Computed values

Compound; Symmetry; System; Functional; Remark; Result
Ca2Ru2GeSi; P4mm; -; r2SCAN; -; "interband ε2 (0.5 eV) 2.4; interband ε2 (0.75 eV) 13; interband ε2 (1 eV) 34; interband ε2 (1.25 eV) 26; interband ε2 (1.5 eV) 20; interband ε2 (2 eV) 14"
CsInTe2; I-4m2, tetragonal; -; r2SCAN; -; formation energy -0.89 eV per atom
Ti5Pd; Cmmm, orthorhombic; -; PBEsol; without LO-TO splitting; highest zone-center phonon frequency 274 cm⁻¹
BaP; C2/m; -; r2SCAN; -; r2SCAN gap without the coupling 0.11 eV
Zn7NiO8; R3m, rhombohedral; -; r2SCAN+U; -; formation energy -1.60 eV per atom
CePt; Cmcm; +2.4% uniaxial strain along [100]; PBEsol; -; "longest distance from Pt to its first shell of neighbours 3.180 Å; mean transverse strain -0.883 %"
Zr4SnC2Bi; P-6m2, hexagonal; -; r2SCAN; -; "unscreened plasma energy of free electrons 5.09 eV; least unscreened plasma energy over polarisations 2.47 eV; lowest plasmon 16.92 eV; sunlight absorbed by an opaque piece 42 %; daylight through a 10 nm film 28 %; width of hyperbolic range 0.00 eV"
RhCuAg; P4/nmm, tetragonal; -; r2SCAN; -; "interband ε2 (0.5 eV) 133; interband ε2 (0.75 eV) 83; interband ε2 (1 eV) 62; interband ε2 (1.25 eV) 46; interband ε2 (1.5 eV) 30; interband ε2 (2 eV) 20"
CsPt9AgGeAs2; Amm2, orthorhombic; -; r2SCAN; -; volume 18.9 Å³ per atom
Mn4WN5; I-4; (120) surface; r2SCAN; -; surface energy 1.56 J/m²
C22H18Cl2N2Pd; P-1, triclinic; -; HSE06; -; calculated band gap 3.89 eV
SrRuCdH6; Cm, monoclinic; -; HSE06+BSE; -; "energy of the lowest bright exciton 3.002 eV; refractive index at 589 nm with excitons 2.452"
C11H6AgNO4; P-1, triclinic; -; r2SCAN+rVV10; -; "mean Bader charge (Ag) 0.67 e; mean Bader charge (C) 0.41 e; mean Bader charge (O) -1.24 e; mean Bader charge (N) -1.29 e; mean Bader charge (H) 0.19 e"
amorphous Ga29Ge29In29Zn13 oxide; -; -; r2SCAN+rVV10; a learned potential made the glass; "Cahill-Pohl minimum thermal conductivity at 300 K 0.92 W/(m K); Cahill-Pohl minimum thermal conductivity at high temperature 1.0 W/(m K); longitudinal speed of sound 4.87 km/s; transverse speed of sound 2.58 km/s"
Tl3HoSb2S6; C2/m, monoclinic; -; r2SCAN+rVV10; 4f levels left out; "energy above hull 26 meV/atom; density 6.59 g/cm³; formation energy with spin-orbit coupling -0.799 eV/atom"
CoTe6O13; P-1, triclinic; -; r2SCAN+U; -; "shear modulus 32.3 GPa; Young's modulus 79.1 GPa; Poisson ratio 0.23; density 5.96 g/cm³; hydrostatic bulk modulus 48.1 GPa; universal anisotropy index 0.85"
Sr2Ga5Al3; Ibam, orthorhombic; -; r2SCAN; -; "field gradient Vzz (Sr) 1.56 ×10²¹ V/m²; field gradient's asymmetry (Sr) 0.05; quadrupole coupling size (Sr) 11.5 MHz; highest NQR line (Sr) 1.91 MHz"
BaAgSn6; P4/mmm, tetragonal; -; WC; -; volume 30.0 Å³ per atom
orthorhombic LaScO3; Pnma; -; PBE; -; formation energy -3.52 eV per atom
C13H13O5PW; P-1, triclinic; -; r2SCAN+rVV10; -; "field gradient Vzz (W) 14.6 ×10²¹ V/m²; field gradient's asymmetry (W) 0.21; field gradient Vzz (P) 6.01 ×10²¹ V/m²; field gradient's asymmetry (P) 0.54"
Ag3ScSb3Se8; R-3m, rhombohedral; -; r2SCAN; -; "permittivity at 633 nm (ε1) 17; permittivity at 633 nm (ε2) 16"
NaLiCdTiO4; I-4; -; SevenNet-l3i5+D3(BJ) (machine-learned potential); -; "shear modulus (Hill average) 22.41 GPa; Young's modulus (Hill average) 60.62 GPa; elastic constant C11 104.2 GPa; elastic constant C12 57.06 GPa; elastic constant C13 62.42 GPa; elastic constant C33 67.04 GPa"
Cu2GeS2Se; Imm2; (010) surface, 16.8 Å film; r2SCAN+D3(BJ); -; surface electron affinity 4.60 eV
NaHf2VF11; C2/m, monoclinic; -; r2SCAN+U; -; "field gradient Vzz (Na) 1.75 ×10²¹ V/m²; field gradient's asymmetry (Na) 0.30; quadrupole coupling size (Na) 4.40 MHz; highest NQR line (Na) 2.23 MHz; field gradient Vzz (Hf) 16.6 ×10²¹ V/m²; field gradient's asymmetry (Hf) 0.84"
Ca3FeRhO6; R-3c, rhombohedral; -; HSE06, on the structure from r2SCAN; -; electronic permittivity 4.60
Ta2Ni3S8; Pbam, orthorhombic; Cl substituting for S (Cl_S), site 4h at 0.08 0.36 0.5, in the growth that favours it most; r2SCAN with HSE06 band edges; further charges may be stable; formation energy with Fermi level in mid gap 0.29 eV
NaAgSn2Cl6; R3, rhombohedral; -; r2SCAN with spin–orbit coupling; -; "valence spin splitting 0.00 meV; conduction spin splitting 100 meV"
Ca3Cu4; Cmcm; -; r2SCAN; -; "electrons per atom (filled shells, Cu 3d) 9.8; band centre from the Fermi level (filled shells, Cu 3d) -3.04 eV"
SnP3; R-3m, rhombohedral; -; PBEsol with spin–orbit coupling; -; "plasma energy 3.5 eV; root mean square Fermi speed 0.60 ×10⁶ m/s; states of both spins at Fermi level 0.26 per eV per atom; electron phonon coupling lambda 0.44; transport electron phonon coupling 0.40; phonon energy below which half of the transport coupling lies 17 meV"
BaAl2TeO6; C2/c, monoclinic; at 300 K; r2SCAN; -; "lattice thermal conductivity within one 100 nm grain (a) 2.8 W/(m K); lattice thermal conductivity within one 100 nm grain (b) 2.1 W/(m K); lattice thermal conductivity within one 100 nm grain (c) 3.3 W/(m K)"
H4SnP2F2; C2/m, monoclinic; -2% biaxial strain in the (001) plane; rVV10; -; lowest optical phonon at the zone centre (negative if imaginary) 40.31 cm⁻¹
Cs2NaSbF6; R-3m, rhombohedral; -; r2SCAN; -; "mean Bader basin volume (Cs) 35.3 Å³; mean Bader basin volume (Na) 8.0 Å³; mean Bader basin volume (Sb) 14.9 Å³; mean Bader basin volume (F) 17.1 Å³"